First-principles data

Task: estimate the GGA-PBEsol result for GaAlSc2N4 (Cm, no. 8).
Answer: cell volume V (16 atoms) 161.4 Å³

Task: estimate the r²SCAN result for Ru4Ba4AsP3 (I4mm, no. 107).
Answer: cell volume V 669.3 Å³, number of atoms in the cell 24 and volume per atom 27.89 Å³

Q: What does SevenNet-0+D3(BJ) (machine-learned potential) give for RbAgS (I4/mmm)?
A: The cell volume V (24 atoms) is 845.7 Å³.

Task: estimate the r2SCAN+U result for CuY2O4 (Cmce, no. 64).
Answer: cell volume V (Z = 4) 351.4 Å³

Q: What does r²SCAN give for Suzuki-type MgNa6Cl8?
A: The cell volume V (Z = 4) is 1387 Å³.

Q: What does r2SCAN+U give for Ni2LiO4 (I4_1/amd, no. 141)?
A: The cell volume V (28 atoms) is 258.4 Å³.

Q: What does GGA-PBEsol give for PtNb7 (I4/mmm, no. 139)?
A: The cell volume V (16 atoms) is 273.8 Å³.

Q: What does SevenNet-0 (machine-learned potential) give for In4Pt5Pd3 (P-1, no. 2)?
A: The cell volume V is 206.6 Å³ and the number of formula units Z is 1.

Task: estimate the GGA-PBEsol result for Pb4CaTe5 (R-3m).
Answer: cell volume V (hexagonal axes) 994.2 Å³ and number of atoms in the cell 30

Q: What does GGA-PBEsol give for InSbO4 (indium antimonate) (P4/m, no. 83)?
A: The cell volume V (Z = 4) is 370.8 Å³ and the volume per atom is 15.45 Å³.

Task: estimate the PET-OMAD-S (machine-learned potential) result for Sn3In5Pd6 (Cm, no. 8).
Answer: cell volume V (Z = 2) 576.5 Å³

Task: estimate the HSE result for Cu2InCoSe4 (I-42m).
Answer: cell volume V 369.6 Å³ and number of formula units Z 2

Q: What does HSEsol give for TlAl3Te5 (Cm)?
A: The cell volume V (Z = 2) is 612.5 Å³.

Q: What does HSE give for Sr2CdSe3 (Immm)?
A: The cell volume V is 338.9 Å³, the number of atoms in the cell is 12 and the volume per atom is 28.24 Å³.

Task: estimate the r²SCAN result for Ta14TiHf (Cmmm, no. 65).
Answer: cell volume V 582.1 Å³ and number of formula units Z 2

Task: estimate the r²SCAN result for FrHO (Cmc21).
Answer: cell volume V (Z = 4) 239.7 Å³ and volume per atom 19.97 Å³

Task: estimate the GGA-PBEsol result for Ga3AlN3P (P3m1).
Answer: cell volume V 104.2 Å³ and number of atoms in the cell 8

Task: estimate the r²SCAN result for Sc3Hf3Hg2PbB8N (P3m1).
Answer: cell volume V (Z = 1) 235.8 Å³

Q: What does MACE-MPA-0 (machine-learned potential) give for GaAg7 (Fmmm, no. 69)?
A: The cell volume V (32 atoms) is 570.5 Å³.

Q: What does GFN1-xTB (tight binding) give for GaIn2P3 (P3m1, no. 156)?
A: The cell volume V is 149.2 Å³, the number of formula units Z is 1 and the volume per atom is 24.87 Å³.

Q: What does r2SCAN+D4 give for GeH3Cl (germyl chloride) (Cmc2_1, no. 36)?
A: The cell volume V (20 atoms) is 322.0 Å³ and the volume per atom is 16.10 Å³.

Task: estimate the GGA-PBEsol result for RhPdCu6 (P4/mmm).
Answer: cell volume V 96.75 Å³ and number of atoms in the cell 8

Q: What does r2SCAN+rVV10 give for Li2SiTeO6 (R3, no. 146)?
A: The cell volume V (hexagonal axes) is 290.7 Å³, the number of formula units Z is 3 and the volume per atom is 9.690 Å³.

Task: estimate the GGA-PBEsol result for Al2CuTi (Pmn2_1, no. 31).
Answer: cell volume V 115.7 Å³, number of formula units Z 2 and volume per atom 14.46 Å³

Task: estimate the GGA-PBE result for IrSe2 (C2/m).
Answer: cell volume V 359.1 Å³ and number of formula units Z 6

Q: What does r²SCAN give for Hf5MgN6 (C2/m, no. 12)?
A: The cell volume V (Z = 2) is 273.1 Å³.

Q: What does MACE-MPA-0 (machine-learned potential) give for Co3NiPtCu3Al8 (Pmm2)?
A: The cell volume V (Z = 1) is 200.7 Å³.

Q: What does r2SCAN+rVV10 give for AlInSb2 (I-42d, no. 122)?
A: The cell volume V is 507.2 Å³ and the number of atoms in the cell is 16.

Q: What does GGA-PBEsol give for LiAlSe2 (Pna21)?
A: The cell volume V (Z = 4) is 367.5 Å³.

Q: What does PBE+U give for DyAgCrO4 (P4/nmm)?
A: The cell volume V (14 atoms) is 175.1 Å³.

Q: What does WC give for SnSrNa2Se4 (I-42m, no. 121)?
A: The cell volume V is 457.3 Å³ and the number of atoms in the cell is 16.

Task: estimate the GGA-PBEsol result for GaRh6Mo (P4/mmm, no. 123).
Answer: cell volume V 109.5 Å³ and number of formula units Z 1